{"compound": "aspartic acid (C4H7NO4)", "space_group": "P21", "method": "r2SCAN+rVV10", "vibrational entropy (50 K) [J/(mol K)]": 16, "vibrational entropy (100 K) [J/(mol K)]": 50, "vibrational entropy (200 K) [J/(mol K)]": 109, "vibrational entropy (298 K) [J/(mol K)]": 160, "vibrational entropy (600 K) [J/(mol K)]": 293, "vibrational entropy (1000 K) [J/(mol K)]": 432}